First-principles data

Cs2ZnCl2F3 (space group Cmmm)
functional: r²SCAN
average Cl nearest-neighbor distance: 2.527 Å